| compound | space group | case | functional | remark | result |
|---|---|---|---|---|---|
| ScZr2Zn | Cm | - | r²SCAN | - | mean atomic volume 21.0 A^3/atom |
| Cs2TeCl4I2 | I4/m | - | LAK | - | calculated minimum direct energy gap 2.219 eV |
| Cs2K3PuO6 | C2/m | - | r²SCAN | - | first-neighbor distance r(Pu–O) 2.01 Å; first-neighbor distance r(K–O) 2.63 Å; first-neighbor distance r(Cs–O) 2.97 Å |
| Cu2O | Pn-3m | [110]–[001] shear strain: +1.5% | rigid-ion Morse (force field) | - | wavenumber of the lowest-lying optical phonon at the Brillouin zone centre (negative if imaginary) -35.31 cm^-1 |
| RbPdF4 | C2/c | - | r²SCAN shifted to the HSE06 gap | - | refractive index at 589 nm normal to the bc plane 1.77; real part of the refractive index for E ∥ c at 589 nm 2.05; index of refraction along b at a wavelength of 589 nm 2.06 |
| ScInCrF6 | C2 | - | r²SCAN+U | - | Weiss constant θ 0.52 K |
| BaGa | P-1 | - | LDA | - | density of states within about 0.2 eV of the Fermi energy 0.671 states/eV per atom |
| SrAuIn2 | Cmcm | - | r²SCAN | - | bulk modulus B_0 52 GPa |
| MgHgSe2 | C2/m | - | r²SCAN+rVV10 shifted to the HSE06 gap | - | calculated absorption onset relative to the band gap 0.46 eV; direct absorption onset at α = 10 μm⁻¹ 3.06 eV; optical absorption coefficient for vertical transitions at a wavelength of 589 nm 0.00 per μm; ideal solar cell efficiency η (thickness L = 0.5 μm, direct absorption) 14.0 % |
| Bi2Sn3Se6 | R-3m | - | r²SCAN + SOC | The undoped crystal's own electrons and holes change the coefficient by 10 μV/K or more up to 10¹⁹ per cm³ at 300 K, up to 10²⁰ at 600 K and up to 10²⁰ at 900 K, and the second set's often at heavier doping and lower temperature too. Those values hang on the overlap, and on giving electrons and holes the same relaxation time. r2SCAN can close a real gap. HSE06 gives these bands a gap of 0.06 eV | S_undoped(300 K) 106 uV/K; S_undoped(600 K) 103 uV/K; S_undoped(900 K) 84 uV/K |
| ZnPt3O6 | Cmmm | Cl on O's site, site 4j at 0 0.15 0.5 | r²SCAN with HSE06 band edges | further charges may be stable | transition level ε(+/0) measured from the VBM 1.14 eV; donor ionization energy (+/0) 0.08 eV |
| KAcPdO3 | C2/m | - | r²SCAN | - | bandgap (r2SCAN, SOC not included) 0.54 eV |
| Ag3AsS4 | I-42m | - | HSE06 | - | calculated E_g^dir 1.51 eV; calculated E_g (with SOC) 1.49 eV |
| spinel MgSc2Te4 | - | - | r²SCAN | - | m_h* (Fröhlich model) 0.50 m₀; Fröhlich effective mass for electrons 0.41 m₀ |
| AgZn2BO4 | I-42m | - | HSE06 | - | calculated bandgap energy 2.08 eV |
| Ti4Fe3Ir | P4/mmm | - | r²SCAN | - | calculated density 8.38 g/cm3 |